Simulation summary

| Crystal | Space group | Theory | ΔE_f [eV/atom] |
|---|---|---|---|
| Co2Ge3 | C2/c, No. 15 | DFT (r2SCAN) | -0.02 |
| Ag2PbGeCl6 | R3, No. 146 | r²SCAN+rVV10+SOC | -0.91 |